Simulation summary

Na2CuSbS3 (P21/c) by r2SCAN -> volume of the conventional unit cell 619.1 Å³, number of formula units Z 4, volume per atom 22.11 Å³
Ca2AgCd (P4/mmm) by optB88-vdW -> volume of the conventional unit cell (Z = 1) 105.8 Å³
As₂H₇Si₂ (P2₁/c) by r2SCAN -> volume of the conventional unit cell 713.7 Å³, number of formula units Z 4
La₃NbO₇ (Cmcm) by PBEsol -> volume of the conventional unit cell 644.7 Å³, number of atoms in the cell 44, volume per atom 14.65 Å³